Calculated properties

Q: What does HSE06 give for Fe5Ga in C2/m (+2.4% uniaxial strain along [010], other dimensions held)?
A: The density of states within about 0.2 eV of the Fermi level is 0.369 states/eV per atom, the spin polarisation near the Fermi level is -37.96 %, the largest spin moment on one atom is 3.097 μB, the energy relative to the unstrained cell is 6.477 meV/atom and the uniaxial stress, positive in tension is 6.473 GPa.

Task: estimate the r²SCAN result for Pt$_{4}$GaBi$_{5}$ in C2/m, monoclinic.
Answer: interband ε2 (3 eV) 13 and interband ε2 (5 eV) 8.0

Q: What does a dielectric-dependent hybrid with spin–orbit coupling give for β-Al1.5In0.5O3/β-Al0.5Ga1.5O3 on β-Al1.5In0.5O3(001) (remark: this method failed a lab check: barrier for holes)?
A: The hole barrier from the first layer into the second is -0.325 eV.

Q: What does r2SCAN+D3(BJ) give for InGa$_{5}$Se$_{5}$S in Cm, monoclinic (pressure: 1 GPa)?
A: The longest distance from Se to its first shell of neighbours is 2.626 Å and the change in volume is -3.194 %.

Q: What does r2SCAN+rVV10 give for a cubic LuRh$_{2}$ (110)/bcc Cr (110) junction?
A: The work of separation is 4.24 J/m², the shortest distance across is 2.40 Å and the contact potential is -0.42 eV.

Q: What does r²SCAN give for VSbO$_{4}$ in I4$_{1}$md, tetragonal (at 300 kelvin)?
A: The lattice thermal conductivity within one 100 nm grain (a) is 14 W/(m K), the lattice thermal conductivity within one 100 nm grain (b) is 14 W/(m K) and the lattice thermal conductivity within one 100 nm grain (c) is 16 W/(m K).

Task: estimate the r²SCAN result for Pu2SOBr2 in P-4m2.
Answer: largest spin moment on one atom 5.096 μB

Q: What does r²SCAN give for SrY$_{5}$ in Amm2, orthorhombic?
A: The calculated band gap is 0.00 eV.